Calculated properties

Sc₉Ga₃O₂ (P3̄m1) by r2SCAN -> volume of the unit cell (Z = 1) 248.9 Å³, volume per atom 17.78 Å³
Mn2AsTe (I4/mmm) by r2SCAN -> cell volume 432.6 Å³, number of formula units Z 4
Cs₂LiHSe (Amm2) by r²SCAN+rVV10 -> unit-cell volume 317.2 Å³, number of formula units Z 2
NaWF7 (R3m) by PBE -> volume of the conventional unit cell (hexagonal axes, Z = 3) 439.8 Å³